Computed values

In4SeS (R-3m) by DFT (r2SCAN) → unit cell volume (hexagonal axes) 955.4 Å³, number of formula units Z 6